DFT results

At the r2SCAN level, monoclinic Cu₂AuGe in P2₁/m shows a ρ_calc of 11.13 g/cm3, a decomposition energy (negative if stable) of 58 meV/atom, a cohesive energy (E_coh) of 3.75 eV atom⁻¹ and a density of states at the Fermi level of 0.29 per eV per atom.
According to r2SCAN, triclinic Sc₁₅TaW₁₆N₄₈ in P1 has a ρ_calc of 8.02 g/cm3, a cohesive energy (E_coh) of 6.40 eV atom⁻¹ and a density of states at the Fermi level of 0.20 per eV per atom.
At the r2SCAN level, HfAu2Zn in Fm-3m shows a ρ_calc of 15.22 g/cm3, a decomposition energy (negative if stable) of 6 meV/atom, a cohesive energy (E_coh) of 4.13 eV atom⁻¹ and a density of states at the Fermi level of 0.38 per eV per atom.
At the r2SCAN level, Ni6OsZn in Fm-3m shows a ρ_calc of 11.26 g/cm3, a decomposition energy (negative if stable) of 65 meV/atom, a cohesive energy (E_coh) of 4.69 eV atom⁻¹ and a density of states at the Fermi level of 0.90 per eV per atom.
According to r2SCAN, hexagonal KCrO₂ in P6₃/mmc has a ρ_calc of 4.29 g/cm3, a decomposition energy (negative if stable) of -54 meV/atom and a cohesive energy (E_coh) of 4.66 eV atom⁻¹.
At the r2SCAN level, cubic PrCd₃ in Fm3̄m shows a ρ_calc of 8.21 g/cm3, a decomposition energy (negative if stable) of 10 meV/atom and a density of states at the Fermi level of 0.33 per eV per atom.
At the r2SCAN level, orthorhombic BaCaTaN₃ in Cmcm shows a ρ_calc of 6.68 g/cm3.
According to r2SCAN, trigonal La₂YCd₃ in P3̄m1 has a ρ_calc of 6.702 g/cm3, a mean nearest-neighbour distance of 3.294 Å, a unit-cell parameter a of 5.482 Å, a cell length c of 6.701 Å, a mean separation ⟨d⟩ between lanthanum and its 8 closest neighbors of 3.355 Å and a mean separation ⟨d⟩ between yttrium and its 8 closest neighbors of 3.357 Å.
According to PBEsol, orthorhombic Ni₃GeN in Cmcm has a ρ_calc of 8.39 g/cm3, a decomposition energy (negative if stable) of 224 meV/atom and a density of states at the Fermi level of 0.81 per eV per atom.
According to r2SCAN+rVV10, monoclinic CrSn₃P₄ in C2/m has a ρ_calc of 5.00 g/cm3, a decomposition energy (negative if stable) of 176 meV/atom, a cohesive energy (E_coh) of 3.57 eV atom⁻¹ and a density of states at the Fermi level of 0.40 per eV per atom.
According to r2SCAN+rVV10, Ag4PtSe3 in P-1 has a ρ_calc of 9.04 g/cm3, a decomposition energy (negative if stable) of 42 meV/atom and a cohesive energy (E_coh) of 3.53 eV atom⁻¹.
At the r2SCAN+rVV10 level, cubic Ce₃Pd₃Bi₄ in I4̄3d shows a ρ_calc of 10.3 g/cm3.
At the r2SCAN level, tetragonal Li₈MgNi in P4/nmm shows a ρ_calc of 1.23 g/cm3, a cohesive energy (E_coh) of 1.89 eV atom⁻¹ and a density of states at the Fermi level of 0.444 per eV per atom.
According to r2SCAN, GeBrCl in R3m has a ρ_calc of 3.61 g/cm3, a decomposition energy (negative if stable) of 75 meV/atom and a cohesive energy (E_coh) of 2.85 eV atom⁻¹.
According to r2SCAN, monoclinic Ca₃Mg₂As₂S₂ in C2/m has a ρ_calc of 2.97 g/cm3, a decomposition energy (negative if stable) of 114 meV/atom and a cohesive energy (E_coh) of 3.98 eV atom⁻¹.
At the r2SCAN level, tetragonal TlBiSe₂ in I4₁/amd (spin-restricted) shows a ρ_calc of 8.09 g/cm3, a cohesive energy (E_coh) of 2.75 eV atom⁻¹ and a density of states at the Fermi level of 0.173 per eV per atom.
At the r2SCAN level, orthorhombic Ag₂SiO₃ in P2₁2₁2₁ shows a ρ_calc of 6.01 g/cm3, a decomposition energy (negative if stable) of 13 meV/atom and a cohesive energy (E_coh) of 4.73 eV atom⁻¹. Experiment gives Ag2SiO3 (P212121) a density of 6070 kg/m³, or 6.07 g/cm³ (orthorhombic).
At the r2SCAN level, Re5B7 in P-6m2 (no spin) shows a ρ_calc of 14.18 g/cm3, a cohesive energy (E_coh) of 7.15 eV atom⁻¹ and a density of states at the Fermi level of 0.323 per eV per atom.
According to r2SCAN, cubic RbMg₁₃ in Fm3̄c has a ρ_calc of 1.77 g/cm3, a cohesive energy (E_coh) of 1.60 eV atom⁻¹ and a density of states at the Fermi level of 0.233 per eV per atom.
According to r2SCAN, monoclinic Ca₂Ag₂F₇ in C2/m has a ρ_calc of 4.35 g/cm3.
At the r2SCAN level, orthorhombic Ti₂Be₃Si in Pmna shows a ρ_calc of 3.63 g/cm3, a cohesive energy (E_coh) of 4.69 eV atom⁻¹ and a density of states at the Fermi level of 0.308 per eV per atom.
At the r2SCAN+rVV10 level, tetragonal CsBaMgF₅ in P4/nmm shows a ρ_calc of 5.06 g/cm3, a decomposition energy (negative if stable) of 3 meV/atom and a cohesive energy (E_coh) of 4.96 eV atom⁻¹.
According to r2SCAN+rVV10, tetragonal Ca₄SnTe₅ in I4/m has a ρ_calc of 4.74 g/cm3, a decomposition energy (negative if stable) of 17 meV/atom and a cohesive energy (E_coh) of 4.07 eV atom⁻¹.
At the r2SCAN+rVV10 level, amorphous In₂O₃–ZnO–MgO (26.6 mol% In₂O₃, 50.6 mol% ZnO, 22.8 mol% MgO) (remark: a learned potential made the glass) shows a volumetric mass density of 5.748 g/cm3, a Young's modulus of 104.888 GPa, an average cation coordination number of 4.752, an average bond length d_avg of 2.069 Å and a ΔEf of -1.849 eV atom⁻¹.
At the r2SCAN level, LaNbO in P21/m shows a ρ_calc of 7.73 g/cm3, a decomposition energy (negative if stable) of 98 meV/atom, a cohesive energy (E_coh) of 6.35 eV atom⁻¹ and a density of states at the Fermi level of 0.66 per eV per atom.
At the r2SCAN level, KScZr2O2N2 in R-3m shows a ρ_calc of 5.24 g/cm3, a decomposition energy (negative if stable) of 98 meV/atom, a cohesive energy (E_coh) of 6.33 eV atom⁻¹ and a density of states at the Fermi level of 0.28 per eV per atom.
At the r2SCAN+rVV10 level, amorphous ZnO-SnO₂ (molar ratio 64:36) (remark: a learned potential made the glass) shows a volumetric mass density of 6.175 g/cm3, a Young's modulus of 107.243 GPa, an average cation coordination number of 4.900, an average bond length d_avg of 2.029 Å and a ΔEf of -1.655 eV atom⁻¹.
According to a learned potential, amorphous Si91La9 oxynitride with 6% N has a volumetric mass density of 2.619 g/cm3, a number density (ρN) of 67.072 atoms/nm³ and an average cation coordination number of 4.200.
According to r2SCAN+U, orthorhombic CuCoInO₄ in Amm2 has a ρ_calc of 6.21 g/cm3 and a decomposition energy (negative if stable) of 75 meV/atom.
At the r2SCAN+rVV10 level, orthorhombic AgGaSnO₂ in Pca2₁ shows a ρ_calc of 7.45 g/cm3, a decomposition energy (negative if stable) of 53 meV/atom, a cohesive energy (E_coh) of 4.39 eV atom⁻¹ and a density of states at the Fermi level of 0.08 per eV per atom.
According to r2SCAN, Y2CoVN4 in P21/m has a ρ_calc of 5.04 g/cm3, a decomposition energy (negative if stable) of 157 meV/atom and a cohesive energy (E_coh) of 5.77 eV atom⁻¹.
According to r2SCAN, Ta₆Co₇ mu phase has a ρ_calc of 13.95 g/cm3, a decomposition energy (negative if stable) of 55 meV/atom, a cohesive energy (E_coh) of 6.35 eV atom⁻¹ and a density of states at the Fermi level of 0.78 per eV per atom.